{"compound": "Ge1 O2 Ti2", "space_group": "P63/mmc", "method": "DFT (r2SCAN)", "cell volume (Z = 2) [Å³]": 127.0}
{"compound": "hexagonal CdS", "method": "rev-vdW-DF2", "cell volume (Z = 2) [Å³]": 104.7}
{"compound": "I2 Mg1", "space_group": "P63mc", "method": "PET-OMat-S+D3(BJ) (machine-learned potential)", "cell volume (6 atoms) [Å³]": 201.1}
{"compound": "Al1 Ni2", "space_group": "I4/mmm", "method": "MS-PBEl", "cell volume (6 atoms) [Å³]": 67.94}
{"compound": "Ni1 O7 P2", "space_group": "P21", "method": "r2SCAN+U", "cell volume [Å³]": 226.8, "number of formula units Z": 2}
{"compound": "Co1 Ni1 O6 Ti2", "space_group": "R3", "method": "DFT-PBEsol", "remark": "not the ground state", "cell volume (hexagonal axes) [Å³]": 296.4, "number of atoms in the cell": 30}
{"compound": "BiO(IO3)", "space_group": "P21/c", "method": "r2SCAN+rVV10", "cell volume (24 atoms) [Å³]": 355.2, "volume per atom [Å³]": 14.80}
{"compound": "VMn", "space_group": "Pm-3m", "method": "DFT (LDA)", "cell volume (Z = 1) [Å³]": 22.24}
{"compound": "B2 Mo2 Os1", "space_group": "Pnnm", "method": "DFT (r2SCAN)", "cell volume [Å³]": 221.8, "number of formula units Z": 4, "volume per atom [Å³]": 11.09}
{"compound": "YScIn2N4", "space_group": "P2/m", "method": "DFT (LDA)", "cell volume (Z = 1) [Å³]": 98.85}
{"compound": "Br2 Xe1", "space_group": "Pmma", "method": "r2SCAN+rVV10", "cell volume (Z = 2) [Å³]": 259.4}
{"compound": "Al2 Ga2 N7 Sc3", "space_group": "R-3m", "method": "PET-OMat-S (machine-learned potential)", "cell volume (hexagonal axes, 42 atoms) [Å³]": 426.0}
{"compound": "α-TeO2", "space_group": "P41212", "method": "MS-B86bl", "cell volume (12 atoms) [Å³]": 193.5}
{"compound": "Cu1 K1 Li2 O2", "space_group": "I4mm", "method": "MACE-MPA-0 (machine-learned potential)", "cell volume (Z = 2) [Å³]": 162.7}
{"compound": "Ce5CmN6", "space_group": "C2/m", "method": "DFT (r2SCAN)", "cell volume [Å³]": 391.2, "number of atoms in the cell": 24}
{"compound": "Sn3Sb2Se6", "space_group": "P-31m", "method": "PET-MAD-S 1.6 (machine-learned potential)", "cell volume [Å³]": 316.9, "number of atoms in the cell": 11}
{"compound": "Ge7 Si3", "space_group": "Imm2", "method": "DFT (r2SCAN)", "cell volume [Å³]": 437.9, "number of formula units Z": 2}
{"compound": "Sr2ZrSnO6", "space_group": "Fm-3m", "method": "DFT-PBE", "cell volume [Å³]": 568.0, "number of formula units Z": 4}
{"compound": "Ag1 Mn1 Pt1", "space_group": "I4mm", "method": "hybrid DFT (HSE06)", "cell volume (Z = 2) [Å³]": 98.09}
{"compound": "Prussian blue analogue CsMnCr(CN)6", "method": "DFT (r2SCAN)", "cell volume (60 atoms) [Å³]": 1258}
{"compound": "Ba1 Ni2 O6 Ra1", "space_group": "P-6m2", "method": "r2SCAN+U", "cell volume [Å³]": 136.2, "number of atoms in the cell": 10, "volume per atom [Å³]": 13.62}
{"compound": "Rb2AgRhCl6", "space_group": "P-3m1", "method": "hybrid DFT (HSE06)", "cell volume (Z = 1) [Å³]": 297.2}
{"compound": "Hf5 Zn1", "space_group": "P-62m", "method": "PET-OMAD-S (machine-learned potential)", "cell volume [Å³]": 122.2, "number of atoms in the cell": 6, "volume per atom [Å³]": 20.37}
{"compound": "Mo2 Si3 Zr3", "space_group": "P63/mcm", "method": "DFT (r2SCAN)", "cell volume (Z = 2) [Å³]": 271.7, "volume per atom [Å³]": 16.98}